Simulation summary

AlGe2MgMn2 in P4mm / r2SCAN meta-GGA / ε_1 at 633 nm 12 / absorptive part ε_2 of the complex permittivity for 633 nm light 23